First-principles data

Task: estimate the DFT-r2SCAN result for Sc6FeTe2 (space group P-62m).
Answer: cell volume V (Z = 1) 198.4 Å³